Simulation summary

Compound  Space group  Theory  Remark  Total spin moment [μB per formula unit]
Mg2Ti3N5  P-1  r2SCAN meta-GGA  -  0.00
SrMn2V2O8  R-3  r2SCAN meta-GGA  -  0.00
Ni6InAl  P4/mmm  r2SCAN meta-GGA  -  1.74
α-PbO  P4/nmm  r2SCAN+rVV10  -  0.00
Fe<sub>5</sub>Ni<sub>6</sub>Al  Immm, #71  DFT (PBEsol)  another spin order may be lower  15.46
tetragonal WSi2  I4/mmm  DFT-LDA  -  0.00
orthorhombic URe<sub>2</sub>  -  r2SCAN meta-GGA  -  1.64
La7BiO12  Pa-3  r2SCAN+rVV10  -  0.00
RbBaAgVSe<sub>4</sub>  I-4, #82  HSE06 hybrid DFT  another spin order may be lower  1.00
TlTaWMoSe<sub>6</sub>  P-6, #174  r2SCAN+rVV10  -  0.00
Cs<sub>2</sub>MoCl<sub>5</sub>  P4/mmm, #123  r2SCAN meta-GGA  not the ground state  3.00
Mn<sub>2</sub>CoPt<sub>2</sub>Ni  P4mm, #99  r2SCAN meta-GGA  not the ground state  11.50
chromium gallium carbide  P6<sub>3</sub>/mmc, #194  LAK  in its own antiferromagnetic order  0.00
Cu<sub>3</sub>Co  Pm-3m, #221  DFT-LDA  another spin order may be lower  1.16
MnLi  Pm-3m, #221  PW91  -  0.00
CdCoSnSe<sub>4</sub>  I-4, #82  r2SCAN meta-GGA  not the ground state  3.00
strontium copper oxychloride  I4/mmm, #139  r2SCAN+D3  in its own antiferromagnetic order  0.00
AgZrSe<sub>2</sub>  P-3m1, #164  r2SCAN+rVV10  -  0.00
Fe<sub>10</sub>SnPb  C2/m, #12  DFT (PBEsol)  another spin order may be lower  21.58
Li2SmScFe2H12  I-42d  r2SCAN meta-GGA  4f moments left out  0.00
germylsodium  Pnma, #62  r2SCAN meta-GGA  -  0.00
thorium monosilicide  I4<sub>1</sub>/amd, #141  r2SCAN+rVV10  -  0.00
GaTiO<sub>3</sub>F  P4/m, #83  r2SCAN meta-GGA  -  0.00
Be<sub>2</sub>B<sub>2</sub>O<sub>5</sub>  C2, #5  r2SCAN meta-GGA  -  0.00
MgCuO₂  Cm  r2SCAN meta-GGA  another spin order may be lower  1.0
ScInSe<sub>3</sub>  Cmc2<sub>1</sub>, #36  r2SCAN+rVV10  -  0.00
LiZn2InO4  R-3m  r2SCAN meta-GGA  -  0.00
La<sub>8</sub>O<sub>8</sub>Te<sub>3</sub>Se  P4/mmm, #123  r2SCAN meta-GGA  -  0.00
MgFePt2  P4/mmm  HSE06 hybrid DFT  doubtful: the run may have ended in a false, metastable or unconverged electronic or spin state; other calculations of this phase find no net moment  4.05
AuHf<sub>7</sub>O<sub>16</sub>  P1, #1  r2SCAN meta-GGA  the magnetic order is undecided  1.00
Cr<sub>5</sub>Pt<sub>4</sub>Ge  P4/m, #83  DFT (PBE)  -  0.00
Ag<sub>2</sub>SeS  I-42d, #122  r2SCAN meta-GGA  -  0.00